Simulation summary

1. GdTl (P4/mmm, #123): r2SCAN plasma frequency 4.06 eV, rms Fermi velocity ⟨v_F²⟩^(1/2) 5.25 ×10⁵ m/s, ρ_0λ product 18.2 ×10⁻¹⁶ Ω m², lowest free-carrier plasma energy 2.01 eV, largest principal value of ω_p 4.76 eV, resistivity–mean free path product along the best axis 13.4 ×10⁻¹⁶ Ω m²
2. C24H38Br2NiO2P2 (P-1, #2): r²SCAN+rVV10 energy above hull (E_hull) 111 meV/atom, cohesive energy 4.46 eV atom⁻¹, calculated density 1.69 g/cm^3